Task: estimate the PBEsol result for AsTe3 [Pmmm] (lattice fixed to that of SbTe3) (remark: without LO-TO splitting).
Answer: highest-frequency Γ mode without LO–TO splitting 148 cm⁻¹

Q: What does r2SCAN+rVV10 give for FrSiS3 [Cc]?
A: The average Fr Bader charge is 0.84 e, the average Si Bader charge is 2.65 e and the average S Bader charge is -1.16 e.

Task: estimate the AM05 result for hexagonal YSi2 (uniaxial strain ε = +3.6% along [1-100]).
Answer: calculated band gap 0.00 eV
In experiments on unstrained YSi2 (phase not stated), the band gap is 0 eV (metallic, no gap).

Task: estimate the r2SCAN result for MgCdCu3Ga [P63mc].
Answer: unit cell dimension a 5.068 Å, lattice constant c 7.862 Å, density 7.540 g/cc and mean nearest-neighbour (NN) spacing 2.595 Å

Task: estimate the r2SCAN+U result for KYbFeO3 [Cmcm].
Answer: magnetic moment per atom 0.50 μB/atom

Task: estimate the r2SCAN result for C14 Laves phase UNi2.
Answer: maximum spin moment within an atomic sphere 1.54 μ_B and energy of the lowest competing magnetic order relative to the lowest altermagnetic order -22 meV per magnetic atom

Q: What does r2SCAN+U+rVV10 give for V2O3(OH)2 [C2/m]?
A: The hole eff. mass (in-plane) is 3.2 m_0, the valence-band density-of-states effective mass is 7.7 m_0, the 300 K effective density of valence-band states NV is 5.3e+20 per cm³, the valence-band separation Ev1 − Ev2 within the VBM spin channel is 0.05 eV and the energy spacing ΔE between the α- and β-spin valence-band tops is 1.32 eV.

Task: estimate the r2SCAN result for Au6AlGe2 [C2/m].
Answer: reflectivity at 450 nm 66 %, reflectivity at 550 nm 69 %, reflectivity at 633 nm 70 % and reflectivity at 650 nm 70 %